Simulation summary

Crystal, Symmetry, Theory, Result
Mg2Ir3PdSi4, #115, DFT (r2SCAN), states at the Fermi level per eV per atom of its element (Pd 4d) 0.14; states at the Fermi level per eV per atom of its element (Ir 5d) 0.38; states at the Fermi level per eV per atom of its element (Si 3p) 0.35
AgZn6Ga, #148, DFT (r2SCAN), states at the Fermi level per eV per atom of its element (Ag 4d) 0.041; states at the Fermi level per eV per atom of its element (Zn 3d) 0.008; states at the Fermi level per eV per atom of its element (Ga 4s) 0.072; states at the Fermi level per eV per atom of its element (Ga 4p) 0.42